Sr3B2S6 (C2/c), Mn on Sr's site, site 8f at 0.16 0.49 0.59
functional: r2SCAN with HSE06 band edges
unpaired electron count at charge +1: 4
unpaired electron count at charge 0: 5
unpaired electron count at charge -1: 4
unpaired electron count at charge -2: 3

MgAg$_{2}$SiTe$_{4}$ (I$\bar{4}$2m, no. 121), Al substituting for Si (Al$_\text{Si}$)
functional: r2SCAN+rVV10 with HSE06 band edges
unpaired electron count at charge 0: 1
unpaired electron count at charge -1: 0.00

MgGe$_{2}$O$_{5}$ (P$\bar{1}$, no. 2), N substituting for O (N$_\text{O}$), on the 2i (0.41, 0.2, 0.0) site
functional: r2SCAN with HSE06 band edges
unpaired electron count at charge +3: 0.00
unpaired electron count at charge +2: 1
unpaired electron count at charge +1: 0.00
unpaired electron count at charge 0: 1
unpaired electron count at charge -1: 0.00

TiCuPSe$_{5}$ (P$\bar{1}$, no. 2), Nb substituting for Ti (Nb$_\text{Ti}$), on the 2i (0.23, 0.5, 0.5) site
functional: r2SCAN+rVV10 with HSE06 band edges
unpaired electron count at charge 0: 1